Computed values

BaCuSF (barium copper sulfur fluoride) (space group P4/nmm), N_S, growth conditions giving the lowest defect formation energy by r2SCAN with HSE06 band edges -> defect formation energy at mid-gap 3.63 eV